Computed values

Cd3BeSeTe3 (space group P3m1) | MVS | electron effective mass: 0.22 mₑ
AgAlClBr3 (space group P1) | MS2 | electron effective mass: 0.42 mₑ
NaAg2PS4 (space group I-42m) | HSE06 | electron effective mass: 0.27 mₑ
Mg3Zn2O5 (space group R-3m) | GAM | electron effective mass: 0.29 mₑ
MnTaVO6 (space group P-31c) | r²SCAN+U | electron effective mass: 5.80 mₑ
U2NpN6 (space group C2/m) | r2SCAN | electron effective mass: 1.60 mₑ
C24H42As2Br2Pd (space group P-1) | r²SCAN+rVV10 | electron effective mass: 2.50 mₑ
CsFeAlH6 (space group P312) | r2SCAN | electron effective mass: 1.10 mₑ
Ca6PoSe5 (space group C2/m) | r²SCAN+rVV10 | electron effective mass: 0.40 mₑ
RbTiPO5 (space group Pna21), at 5 GPa | LDA+U (remark: doubtful) | electron effective mass: 2.13 mₑ
ordered CsAgZn0.5Hg0.5Se2 (space group C222) | HSE03+SOC | electron effective mass: 0.19 mₑ
LiAtO3 (space group P6_3) | r2SCAN | electron effective mass: 0.61 mₑ